optB88-vdW run on rock-salt lead telluride (space group Fm-3m) finished: unit cell volume = 284.6 Å³, number of formula units Z = 4
PET-OMAD-S (machine-learned potential) run on InAl₃As₂Sb₂ (space group R3m) finished: unit cell volume (hexagonal axes) = 653.8 Å³, number of formula units Z = 3, volume per atom = 27.24 Å³
r2SCAN meta-GGA run on Ta₂Co₂Au (space group P4/mbm) finished: unit cell volume = 146.2 Å³, number of formula units Z = 2
HSE06 hybrid DFT run on Al₆N₂P₃As (space group P3m1) finished: conventional cell volume (Z = 1) = 205.9 Å³